Calculated properties

Crystal	Space group	Theory	Result
Al₂Si₂O₇	P3̄1m, trigonal	r²SCAN	volume of the unit cell (11 atoms) 122.8 Å³; volume per atom 11.16 Å³
Pd₃Te₂	R32, rhombohedral	revTPSS	volume of the unit cell (hexagonal axes, Z = 3) 312.0 Å³
1T-NbTe2	P-3m1	r²SCAN	volume of the unit cell (Z = 1) 85.92 Å³
Sb₇PS₁₂	Pm, monoclinic	HSE06+D3	volume of the unit cell 484.5 Å³; number of formula units Z 1
Al₇Cd₂Y₃	R3̄m, rhombohedral	vdW-DF2	volume of the unit cell (hexagonal axes) 769.5 Å³; number of atoms in the cell 36
In₆CP₂	P1̄, triclinic	PET-MAD-S 1.6 (machine-learned potential)	volume of the unit cell 195.1 Å³; number of formula units Z 1; volume per atom 21.67 Å³
PtRuTa₂	Cmmm, orthorhombic	r²SCAN	volume of the unit cell (16 atoms) 256.6 Å³
TiMgLi₂O₄	I4̄m2, tetragonal	HSE06	volume of the unit cell 141.6 Å³; number of formula units Z 2
MnVF8	C2/m	r2SCAN+U+rVV10	volume of the unit cell 235.0 Å³; number of formula units Z 2
Pb₃O₄	P4₂/mbc, tetragonal	r²SCAN	volume of the unit cell (Z = 4) 526.7 Å³
BSe	P3̄m1, trigonal	PET-MAD-S 1.6+D3(BJ) (machine-learned potential)	volume of the unit cell (Z = 2) 62.76 Å³
Ga3AlAs2Sb2	R3m	LDA	volume of the unit cell (hexagonal axes, 24 atoms) 603.2 Å³
PtTiZr	P4/nmm, tetragonal	r²SCAN	volume of the unit cell (Z = 2) 107.8 Å³; volume per atom 17.97 Å³
B₂O₃	Cc, monoclinic	r²SCAN	volume of the unit cell 232.0 Å³; number of atoms in the cell 20
Hf4ZrSTe9	Cm	r2SCAN+D3(BJ)	volume of the unit cell (30 atoms) 906.4 Å³; volume per atom 30.21 Å³
Ge₃Si₃N₈	Pm, monoclinic	PET-MAD-S 1.6 (machine-learned potential)	volume of the unit cell 158.4 Å³; number of atoms in the cell 14
MgZnO2	Cm	MACE-MPA-0 (machine-learned potential)	volume of the unit cell (24 atoms) 293.9 Å³
ZrSiSe	I4/mmm, tetragonal	r2SCAN+rVV10	volume of the unit cell (Z = 12) 664.9 Å³
Ba2SrWO6	R-3	PBEsol	volume of the unit cell (hexagonal axes) 468.1 Å³; number of formula units Z 3; volume per atom 15.60 Å³
SnIn₂SiO₇	Cm, monoclinic	PBEsol	volume of the unit cell 293.2 Å³; number of atoms in the cell 22
Mg₇Ge₂Bi₂	P4̄m2, tetragonal	HSE06	volume of the unit cell 284.1 Å³; number of formula units Z 1; volume per atom 25.83 Å³
CsAlTe2	C2/c	LC-ωPBE	volume of the unit cell 662.7 Å³; number of formula units Z 4; volume per atom 41.42 Å³
Nb₂HfCN₂	P3m1, trigonal	SevenNet-0 (machine-learned potential)	volume of the unit cell 68.65 Å³; number of atoms in the cell 6; volume per atom 11.44 Å³
Lu₂Si₂O₇	C2/m, monoclinic	SevenNet-l3i5 (machine-learned potential)	volume of the unit cell 279.4 Å³; number of atoms in the cell 22
Sc2TaNbN4O2	Pm	MACE-MPA-0 (machine-learned potential)	volume of the unit cell (10 atoms) 122.6 Å³
ilmenite-type MnGeO₃	-	r2SCAN+U	volume of the unit cell (hexagonal axes, 30 atoms) 314.1 Å³
Au₂Ag₂CaSrSi₄	C222, orthorhombic	LDA	volume of the unit cell 370.5 Å³; number of formula units Z 2
Ti₄GeN₃	P6₃/mmc, hexagonal	r²SCAN	volume of the unit cell 177.4 Å³; number of formula units Z 2
Ga₂GeTe₄	P3̄m1, trigonal	r2SCAN+rVV10	volume of the unit cell (7 atoms) 216.1 Å³; volume per atom 30.87 Å³
Hg₄TeSe₃	P4̄3m, cubic	Stillinger-Weber (force field)	volume of the unit cell 235.8 Å³; number of formula units Z 1; volume per atom 29.48 Å³
Ti₆Y₄Rb₃CsO₂₀	P1, triclinic	r²SCAN	volume of the unit cell 459.7 Å³; number of formula units Z 1
Co2UN2	I41/amd	r²SCAN	volume of the unit cell 245.6 Å³; number of atoms in the cell 20